Simulation summary

Crystal & Space group & Case & Functional & Remark & Result \\
\hline
CaRh$_6$As$_4$ & P-6m2 & - & DFT (r2SCAN) & - & frequency-pressure slope of the highest phonon mode 3.0 cm-1/GPa; Grüneisen parameter of the highest-frequency mode 2.11; minimum mode Grüneisen parameter for frequencies at or above 50 cm-1 1.4; modulus of volume elasticity 185 GPa \\
ScIn & P4/mmm & - & DFT (r2SCAN) & - & bare intraband plasma frequency ħω_p 4.05 eV; minimum principal-axis bare plasma energy ħω_p,min 3.81 eV; energy of the lowest plasmon mode 13.03 eV; solar absorptivity of the opaque material 47 %; T$_{vis}$ of a 10 nm film 26 %; width of the hyperbolic region 0.00 eV \\
quadruple perovskite CaCu$_3$Mn$_4$O$_{12}$ & - & - & DFT (r2SCAN) & - & largest local spin magnetic moment μ$_{spin}$ 2.711 Bohr magnetons \\
Ti$_3$RhGa$_2$ & P4/mmm & - & DFT (r2SCAN) & - & G-modulus 70.1 GPa; modulus of elasticity in tension 181 GPa; Poisson's ratio σ 0.29; crystallographic density D$_x$ 6.96 g cm⁻³; B 141 GPa; elastic anisotropy (universal index) 0.16 \\
EuAcMg$_2$ & P4/mmm & - & DFT (r2SCAN) & - & Drude plasma energy ħΩ_p 1.97 eV; v$_F$,rms 2.71 ×10⁵ m/s; product of electrical resistivity ρ and carrier mean free path λ 37.1 ×10⁻¹⁶ Ω m²; ω$_p$,min 1.85 eV; maximum Drude plasma frequency 2.19 eV; ρ × λ (best axis) 30.4 ×10⁻¹⁶ Ω m² \\
Bi2Ir2O7 & Fd-3m & - & DFT (r2SCAN) & - & L* value 42; CIE b* -20; chroma (C*$_{ab}$) 20 \\
Re$_7$MnB$_{16}$ (20-21) surface & P-6m2 & ISPIN = 1 & DFT (r2SCAN) & - & γ$_{surf}$ 3.9 J/m2 \\
Ta$_2$V$_3$Cu & P6$_3$/mmc & - & DFT (r2SCAN) & - & resistivity–mean free path product along the worst axis 16.4 ×10⁻¹⁶ Ω m² \\
CeV$_2$Al$_{20}$ & Fd-3m & - & DFT (r2SCAN) & - & R at λ = 450 nm 61 %; R at λ = 550 nm 61 %; R at λ = 633 nm 69 %; R at λ = 650 nm 70 % \\
YFe$_2$S$_3$ & P-3m1 & - & TM & not the ground state & magnetic moment per atom 1.1 μB/atom \\
ZrCuSiAs & P4/nmm & - & DFT (r2SCAN) & - & Drude plasma energy 3.3 eV; Fermi velocity v$_F$ (rms) 0.68 ×10⁶ m/s; logarithmic moment ω$_{ln}$ of the Eliashberg function 26 meV; Allen–Dynes root-mean-square phonon frequency ω$_2$ 29 meV; electron-phonon coupling constant λ times mean square phonon energy 150 meV²; energy below which phonons contribute 50% of the EPC constant λ 29 meV \\
rock-salt InSe & Fm-3m & - & DFT (r2SCAN) & - & density of states at the Fermi energy 0.51 per eV per atom \\
Sr$_2$PtP$_3$ & Fmmm & - & DFT (r2SCAN) & - & Sr 4d partial density of states at the Fermi level per eV per Sr atom 0.21; Pt 5d partial density of states at the Fermi level per eV per Pt atom 0.25; P 3p partial density of states at the Fermi level per eV per P atom 0.38 \\
Lu3TlC & Pm-3m & electrons & r2SCAN + SOC & The undoped crystal's own electrons and holes change the coefficient by 10 μV/K or more up to 10²⁰ per cm³ at 300 K, up to 10²⁰ at 600 K and up to 10²¹ at 900 K, and the second set's often at heavier doping and lower temperature too. Those values hang on the overlap, and on giving electrons and holes the same relaxation time. r2SCAN can close a real gap. HSE06 gives these bands no gap & thermoelectric power (TEP) at 300 K with doping of 1e+18 per cubic centimetre -64 μV K⁻¹; thermoelectric power (TEP) at 300 K with doping of 1e+19 per cubic centimetre -68 μV K⁻¹; thermoelectric power (TEP) at 300 K with doping of 1e+20 per cubic centimetre -72 μV K⁻¹; thermoelectric power (TEP) at 300 K with doping of 1e+21 per cubic centimetre -29 μV K⁻¹ \\
NaBC & P63/mmc & +3% biaxial strain in the (0001) plane, other dimensions held & hybrid DFT (HSE06) & - & calculated smallest valence-to-conduction band gap at the same k-point 1.955 eV \\
In3GaTe2S2 & Pm & - & rev-vdW-DF2 & - & E$_{form}$ -0.4 eV atom⁻¹ \\
Cu$_3$AsSe$_2$S$_2$ & Fmm2 & at T = 300 K & DFT (r2SCAN) & - & cubic force at classical thermal amplitudes (% of harmonic) 25; 4ph percentage of the scattering rate of heat-carrying modes 12; 100 × κ$_C$/(κ$_P$ + κ$_C$) 3 \\
SrSbAsO$_6$ & P312 & at T = 600 K & DFT (r2SCAN) & - & κ-weighted median phonon group velocity for transport along the least conductive direction 1.8 km s⁻¹; median relaxation time of heat-carrying phonons along the lowest-κ direction 6.2 ps \\
MnAlO$_3$ & P-1 & - & r2SCAN+U shifted to the HSE06 gap & - & E$_{onset}$ (direct absorption, α = 1/μm) 3.49 eV; calculated blueshift of the absorption onset from the bandgap 0.19 eV; E$_{onset}$ (direct absorption, α = 10/μm) 3.61 eV; direct contribution to the absorption coefficient at 589 nm 0.00 per μm; ideal solar cell efficiency for a 0.5 μm thick absorber with direct absorption only 1.2 % \\
HfAgSi & P-6m2 & - & DFT (r2SCAN) & - & Drude plasma energy ħΩ_p 2.93 eV; v$_F$,rms 3.35 ×10⁵ m/s; product of electrical resistivity ρ and carrier mean free path λ 20.9 ×10⁻¹⁶ Ω m²; ω$_p$,min 2.62 eV; maximum Drude plasma frequency 3.46 eV; ρ × λ (best axis) 13.0 ×10⁻¹⁶ Ω m² \\
BaRh & Pnma & - & DFT (r2SCAN) & - & R at λ = 450 nm 48 %; R at λ = 550 nm 52 %; R at λ = 633 nm 52 %; R at λ = 650 nm 52 % \\
NiTeI$_2$ & P2$_1$/m & - & r2SCAN+U+rVV10 shifted to the HSE06 gap & - & calculated blueshift of the absorption onset from the bandgap 0.17 eV; E$_{onset}$ (direct absorption, α = 10/μm) 2.01 eV; direct contribution to the absorption coefficient at 589 nm 16 per μm; ideal solar cell efficiency for a 0.5 μm thick absorber with direct absorption only 20.1 % \\
LiSiGeAs3 & Cc & - & DFT-PBEsol & - & compression modulus 50 GPa \\
GdY$_{15}$O$_{24}$ & C2 & at T = 300 K & DFT (r2SCAN) & - & lattice thermal conductivity along the a axis 11 W/mK; b-direction phonon thermal conductivity k$_{ph}$ 11 W/mK; lattice thermal conductivity κ$_l$ in the c direction 11 W/mK \\
Na$_2$SiGeH$_6$ & Pm & - & DFT (r2SCAN) & - & static relative permittivity 9 \\
Pnma NiGe(001) on I-43d Bi4Si3O12(100) & - & - & r2SCAN+rVV10 & this method failed a lab check: work of separation & W$_{sep}$ 1.16 J/m2 \\
perovskite-type LaRh$_3$B & - & - & hybrid DFT (HSE06) & - & electronic density of states near the Fermi level (within about 0.2 eV) 0.504 states/eV per atom \\
La$_5$CrPb$_3$ & P-62m & - & DFT (r2SCAN) & - & maximum spin moment within an atomic sphere 3.76 Bohr magnetons; energy difference E$_{non}$-AM − E$_{AM}$ between the most stable non-altermagnetic and altermagnetic orders -114 meV per magnetic atom \\
La3AuGeSe7 & P63 & at 300 K & r2SCAN+rVV10 & - & κ$_L$ along a in a single 100 nm grain 0.85 W/mK; b-axis lattice thermal conductivity of a single 100 nm grain 0.85 W/mK; lattice contribution to the thermal conductivity along c within one grain of size 100 nm 1.4 W/mK \\
TiTaVIr & F-43m & - & DFT (r2SCAN) & - & mean Bader atomic volume of titanium 9.7 Å^3; mean Bader atomic volume of tantalum 15.1 Å^3; mean Bader atomic volume of vanadium 12.3 Å^3; mean Bader atomic volume of iridium 24.1 Å^3 \\
YHSe$_2$ & - & neutral missing Se atom (4-fold site) in a sheet, periodic cell with 32 atoms & DFT-PBEsol & - & E$_{vac}$ − E$_F$ 4.3 eV \\
Sm2NiSnO6 & P4/mmm & - & DFT-PBEsol & - & volume 12 Å^3/atom \\